crystalline Mo3AlC4 deposited on a-ZrO2, with 2 interfacial O atoms per nm² by r2SCAN meta-GGA (remark: a learned potential made the glass) → Φm,vac (separated metal slab) 4.946 eV, rigid work of separation 2.782 J/m2
AlMo deposited on a-HfO2 by r2SCAN meta-GGA (remark: a learned potential made the glass) → Φm,vac (separated metal slab) 4.13 eV, rigid work of separation 2.13 J/m2
crystalline Ti3Rh deposited on a-HfO2, with 7 interfacial O atoms per nm² by r2SCAN meta-GGA (remark: a learned potential made the glass) → Φm,vac (separated metal slab) 4.376 eV, rigid work of separation 4.003 J/m2
Hf3Ba deposited on a-ZrO2 by r2SCAN meta-GGA (remark: a learned potential made the glass) → Φm,vac (separated metal slab) 2.631 eV, rigid work of separation 2.816 J/m2
largely disordered LaNb on amorphous ZrO2 with 4.5 O/nm² between them by r2SCAN meta-GGA (remark: a learned potential made the glass) → Φm,vac (separated metal slab) 2.861 eV
crystalline Ta3YN4 on amorphous Al2O3 by r2SCAN meta-GGA (remark: a learned potential made the glass) → Φm,vac (separated metal slab) 3.035 eV, rigid work of separation 1.208 J/m2
crystalline HfWC2 deposited on a-Al2O3, with 4.5 interfacial O atoms per nm² by r2SCAN meta-GGA (remark: a learned potential made the glass) → Φm,vac (separated metal slab) 4.903 eV
crystalline Cu on amorphous HfSiO4 by r2SCAN meta-GGA (remark: a learned potential made the glass) → Φm,vac (separated metal slab) 4.993 eV, rigid work of separation 0.363 J/m2
crystalline MoTa on amorphous ZrO2 by r2SCAN meta-GGA (remark: a learned potential made the glass) → Φm,vac (separated metal slab) 4.637 eV, rigid work of separation 3.203 J/m2
HfRu deposited on a-HfSiO4 by r2SCAN meta-GGA (remark: a learned potential made the glass) → Φm,vac (separated metal slab) 3.49 eV, rigid work of separation 2.57 J/m2
GaY deposited on a-ZrO2 by r2SCAN meta-GGA (remark: a learned potential made the glass) → Φm,vac (separated metal slab) 2.99 eV, rigid work of separation 3.38 J/m2
Ca3W deposited on a-HfSiO4 by r2SCAN meta-GGA (remark: a learned potential made the glass) → Φm,vac (separated metal slab) 2.71 eV
IrPt deposited on a-ZrO2 by r2SCAN meta-GGA (remark: a learned potential made the glass) → Φm,vac (separated metal slab) 5.28 eV, rigid work of separation 1.66 J/m2
Sc3Nb deposited on a-Al2O3 by r2SCAN meta-GGA (remark: a learned potential made the glass) → Φm,vac (separated metal slab) 3.017 eV, rigid work of separation 4.571 J/m2
TiY deposited on a-HfO2 by r2SCAN meta-GGA (remark: a learned potential made the glass) → Φm,vac (separated metal slab) 3.01 eV, rigid work of separation 3.87 J/m2
crystalline Re3W on amorphous HfO2 with 4.5 O/nm² between them by r2SCAN meta-GGA (remark: a learned potential made the glass) → Φm,vac (separated metal slab) 5.323 eV, rigid work of separation 2.257 J/m2